Calculated properties

We ran LDA on GeO2 (germanium(IV) oxide) [P21, no. 4] and found that its cell volume V is 177.3 Å³ and its number of formula units Z is 4.

We ran MACE-MPA-0 (machine-learned potential) on GaRhTiV [F-43m, no. 216] and found that its cell volume (16 atoms) is 227.8 Å³.

We ran r2SCAN+rVV10 on AgAlAs2K2 [Ibam, no. 72] and found that its unit cell volume (24 atoms) is 592.3 Å³ and its volume per atom is 24.68 Å³.

When Ba2Mn2O8Sr [R-3m, no. 166] is calculated with r2SCAN, the unit cell volume (hexagonal axes) is 587.6 Å³ and the number of atoms in the cell is 39.

We ran r2SCAN on MgNaO6WY [P21, no. 4] and found that its conventional cell volume is 228.2 Å³ and its number of atoms in the cell is 20.

When MoPd2 [Immm] is calculated with PBEsol, the unit-cell volume is 87.14 Å³ and the number of formula units Z is 2.

We ran HSE06 on Sr2AlNbO6 (strontium aluminum niobate) [Fm-3m, no. 225] and found that its volume of the unit cell is 469.1 Å³, its number of atoms in the cell is 40 and its volume per atom is 11.73 Å³.

We ran r2SCAN+rVV10 on Br5CaK2Tl [Cmc21, no. 36] and found that its unit-cell volume (Z = 4) is 1277 Å³.

We ran N12 on CdMg2O5Zn2 [C2, no. 5] and found that its cell volume V is 248.6 Å³, its number of formula units Z is 2 and its volume per atom is 12.43 Å³.

When GeSiO4 [Cc] is calculated with PBEsol, the unit cell volume is 362.3 Å³, the number of atoms in the cell is 24 and the volume per atom is 15.10 Å³.

We ran HSE06 on BaEuHfZrO6 [F-43m] and found that its unit-cell volume (40 atoms) is 574.8 Å³.

We ran r2SCAN+rVV10 on N2PbPm3TlYb3 [R-3m, no. 166] and found that its conventional cell volume (hexagonal axes, Z = 3) is 692.4 Å³.

When CaCd15Se16 [Im-3m, no. 229] is calculated with B3LYP, the cell volume is 1565 Å³ and the number of atoms in the cell is 64.

When Re6CdGeC2 [P4/mmm] is calculated with PBEsol, the unit cell volume (10 atoms) is 135.9 Å³.

We ran r2SCAN on ζ-C3Ta4 [R-3m, no. 166] and found that its volume of the conventional unit cell (hexagonal axes, Z = 3) is 257.9 Å³ and its volume per atom is 12.28 Å³.

We ran PBEsol on Ga5HfY2 [I4mm, no. 107] and found that its unit cell volume (Z = 2) is 308.6 Å³.

We ran r2SCAN+rVV10 on C14H28CoN2O16P4 [P-1, no. 2] and found that its volume of the unit cell is 597.4 Å³, its number of formula units Z is 1 and its volume per atom is 9.190 Å³.

We ran r2SCAN on NiSbTe5Zr3 [P-1, no. 2] and found that its cell volume (Z = 2) is 603.2 Å³.

We ran HSE06 on AlCu2InS2Se2 [C2, no. 5] and found that its cell volume V is 346.4 Å³ and its number of formula units Z is 2.

We ran HSE06 on AlGa2InO6 [Pna21, no. 33] and found that its cell volume V is 434.0 Å³ and its number of atoms in the cell is 40.

When LaCuGa2 [R-3m] is calculated with HSE06, the conventional cell volume (hexagonal axes, 12 atoms) is 253.9 Å³.

When Ba2HfO10Si2Zr [P-1, no. 2] is calculated with r2SCAN, the unit cell volume is 219.8 Å³ and the number of atoms in the cell is 16.

We ran PBE on Mn16HgAl12 [I-43m] and found that its unit cell volume is 835.8 Å³ and its number of atoms in the cell is 58.

We ran r2SCAN on Cd4La3Pt4 [Immm, no. 71] and found that its volume of the unit cell (22 atoms) is 510.3 Å³.

When YPd [Cmcm] is calculated with PBEsol, the volume of the conventional unit cell is 172.7 Å³, the number of atoms in the cell is 8 and the volume per atom is 21.59 Å³.

We ran r2SCAN+U on Tl2WO4 (thallous tungstate) [P-1, no. 2] and found that its cell volume V (14 atoms) is 255.8 Å³ and its volume per atom is 18.27 Å³.

We ran PBEsol on LaLu3S8 [P1, no. 1] and found that its unit-cell volume (Z = 1) is 264.6 Å³.

When K3HCl2 [P-3m1] is calculated with GAM, the unit cell volume (Z = 1) is 176.5 Å³.

We ran r2SCAN+U on Ca3UO6 (tricalcium uranate) [P21/c, no. 14] and found that its unit cell volume (Z = 2) is 282.6 Å³.

We ran r2SCAN+D3(BJ)-ATM on RbKC2 [Pnma] and found that its volume of the conventional unit cell (16 atoms) is 397.4 Å³.

We ran PET-OMAD-S (machine-learned potential) on Hf2N4TiZr [P3m1, no. 156] and found that its unit cell volume (8 atoms) is 87.60 Å³.

When chalcopyrite silver gallium ditelluride is calculated with r2SCAN, the volume of the conventional unit cell is 491.0 Å³, the number of atoms in the cell is 16 and the volume per atom is 30.69 Å³.